First-principles data

Ti4AlSi4Ge3 (C2) by r2SCAN => unit cell volume 359.5 Å³, number of atoms in the cell 24